{"compound": "juangodoyite Na2Cu(CO3)2", "space_group": "P21/c", "method": "DFT-r2SCAN", "vibrational entropy at 50 K [J/(mol K)]": 16, "vibrational entropy at 100 K [J/(mol K)]": 59, "vibrational entropy at 200 K [J/(mol K)]": 144, "vibrational entropy at 298 K [J/(mol K)]": 210, "vibrational entropy at 600 K [J/(mol K)]": 354, "vibrational entropy at 1000 K [J/(mol K)]": 480}
{"compound": "Cr2MoSiO6", "space_group": "P1", "method": "r²SCAN+U", "vibrational entropy at 50 K [J/(mol K)]": 4, "vibrational entropy at 100 K [J/(mol K)]": 24, "vibrational entropy at 200 K [J/(mol K)]": 84, "vibrational entropy at 298 K [J/(mol K)]": 145, "vibrational entropy at 600 K [J/(mol K)]": 289, "vibrational entropy at 1000 K [J/(mol K)]": 408}